{"formula": "WB2Se2S2", "sg": "P-6m2", "xc": "rev-vdW-DF2", "formation energy [eV per atom]": -0.4}
{"formula": "Ca2NiSe", "sg": "Cmcm, No. 63", "xc": "r2SCAN", "formation energy [eV per atom]": -1.1}
{"formula": "PdGeS3", "sg": "Pmma, No. 51", "xc": "HSE06+D3", "formation energy [eV per atom]": -0.4}
{"formula": "Sm2MgSiO6", "sg": "R-3, No. 148", "xc": "r2SCAN", "formation energy [eV per atom]": -3.4}
{"formula": "ThPtSi", "sg": "P6_3mc, No. 186", "xc": "r2SCAN", "formation energy [eV per atom]": -1.3}
{"formula": "VRuP2", "sg": "P-3m1, No. 164", "xc": "r2SCAN", "formation energy [eV per atom]": -0.6}
{"formula": "Rb3As7", "sg": "Cm, No. 8", "xc": "HSEsol", "formation energy [eV per atom]": -0.4}
{"formula": "potassium iodate", "sg": "Pna2_1, No. 33", "observed": "KIO3 (P1): formation enthalpy -508 kJ/mol (298 K)", "xc": "r2SCAN", "formation energy [eV per atom]": -1.0}
{"formula": "Pd5ZnSe", "sg": "P4/mmm, No. 123", "xc": "r2SCAN+rVV10", "formation energy [eV per atom]": -0.3}
{"formula": "RbF3", "sg": "R-3m, No. 166", "xc": "HSE06", "formation energy [eV per atom]": -1.3}
{"formula": "WMoB", "sg": "P3m1", "xc": "PET-OMat-S (machine-learned potential)", "formation energy [eV per atom]": -0.2}
{"formula": "CuMnTe2", "sg": "I-42d, No. 122", "xc": "r2SCAN", "formation energy [eV per atom]": -0.3}
{"formula": "YBe2F7", "sg": "C2/m", "xc": "r2SCAN", "formation energy [eV per atom]": -3.8}
{"formula": "BaV2H2", "sg": "P-3m1, No. 164", "xc": "MACE-MPA-0 (machine-learned potential)", "formation energy [eV per atom]": 0.4}
{"formula": "K2PbMnS4", "sg": "I222, No. 23", "xc": "r2SCAN", "formation energy [eV per atom]": -0.9}
{"formula": "SrBe(CN2)2", "sg": "I-42d", "xc": "r2SCAN", "formation energy [eV per atom]": -0.8}
{"formula": "KHf2AsSe3", "sg": "P-1, No. 2", "xc": "r2SCAN", "formation energy [eV per atom]": -1.4}
{"formula": "LiBeB", "sg": "Pnma, No. 62", "xc": "r2SCAN", "formation energy [eV per atom]": -0.1}
{"formula": "Sr2CrZn2As2O2", "sg": "I4/mmm", "xc": "r2SCAN", "formation energy [eV per atom]": -1.6}
{"formula": "CuRhSe2", "sg": "P3m1", "xc": "r2SCAN", "formation energy [eV per atom]": -0.3}
{"formula": "MgZnGe", "sg": "P4/nmm", "xc": "r2SCAN+rVV10", "formation energy [eV per atom]": -0.1}
{"formula": "InTaOBr4", "sg": "P4, No. 75", "xc": "r2SCAN", "formation energy [eV per atom]": -1.4}
{"formula": "B2 cobalt aluminide", "observed": "formation enthalpy -108 kJ/mol", "xc": "PBEsol", "formation energy [eV per atom]": -0.6}
{"formula": "ZrHf2C3", "sg": "P-3m1, No. 164", "xc": "PBEsol", "formation energy [eV per atom]": -1.0}